Calculations on GeMnO4 (space group I41md) (start: r²SCAN) with G0W0@r2SCAN yield a spin splitting of the conduction band edge (r2SCAN+G0W0) of 0.00 eV and a valence band edge spin splitting (G0W0 on r2SCAN) of 0.00 eV.